Formula, Space group, Theory, Result
CsGdCdTe3, Cmcm, r²SCAN+rVV10, valence-band separation Ev1 − Ev2 within the VBM spin channel 0.04 eV
monoclinic Pd(BF4)2, C2/m, r²SCAN+rVV10, valence-band separation Ev1 − Ev2 within the VBM spin channel 0.00 eV
tetragonal Cu10ZnFe4Sn5S20, I-42m, r2SCAN, valence-band separation Ev1 − Ev2 within the VBM spin channel 0.00 eV
monoclinic Cs2RbNpCl6 (cesium rubidium neptunium chloride), P21/c, r²SCAN+rVV10, valence-band separation Ev1 − Ev2 within the VBM spin channel 0.00 eV
hexagonal Nd3NiAlS7 (neodymium nickel aluminum sulfide), P63, r2SCAN, valence-band separation Ev1 − Ev2 within the VBM spin channel 0.00 eV
tetragonal Y2IrO6 (yttrium iridium oxide), P42/mnm, r2SCAN, valence-band separation Ev1 − Ev2 within the VBM spin channel 0.02 eV
monoclinic Rb2Ag2NpSe4 (rubidium silver neptunium selenide), C2/m, r²SCAN+rVV10, valence-band separation Ev1 − Ev2 within the VBM spin channel 0.39 eV
tetragonal Cs2NpI5Br, I4mm, r²SCAN+rVV10, valence-band separation Ev1 − Ev2 within the VBM spin channel 0.00 eV
triclinic MgMn4O8 (magnesium manganese oxide), P-1, r²SCAN+U, valence-band separation Ev1 − Ev2 within the VBM spin channel 1.29 eV
monoclinic K4Cu3(HAsO4)2(AsO4)2, P21/c, r2SCAN, valence-band separation Ev1 − Ev2 within the VBM spin channel 0.01 eV
HfGeMoO6, P42nm, r²SCAN+U, valence-band separation Ev1 − Ev2 within the VBM spin channel 0.00 eV
Sr4GaMoO8, Cmmm, r²SCAN+U, valence-band separation Ev1 − Ev2 within the VBM spin channel 1.37 eV
monoclinic Li4Ni3Fe(PO4)4, Pm, r²SCAN+U, valence-band separation Ev1 − Ev2 within the VBM spin channel 1.74 eV; energy distance to the opposite-spin VBM 1.27 eV
Ra2YRuO6, Fm-3m, r2SCAN, valence-band separation Ev1 − Ev2 within the VBM spin channel 0.22 eV
monoclinic Y2In3NpTe6 (yttrium indium neptunium telluride), C2/m, r²SCAN+rVV10, valence-band separation Ev1 − Ev2 within the VBM spin channel 0.95 eV
BaSr2MnS4, Cmcm, r²SCAN+rVV10, valence-band separation Ev1 − Ev2 within the VBM spin channel 0.11 eV
Na2CeBiSe4, P2/m, r²SCAN+rVV10, valence-band separation Ev1 − Ev2 within the VBM spin channel 1.30 eV; energy distance to the opposite-spin VBM 1.30 eV
rhombohedral K2Sm2IrO7 (potassium samarium iridium oxide), R-3c, r2SCAN, valence-band separation Ev1 − Ev2 within the VBM spin channel 0.00 eV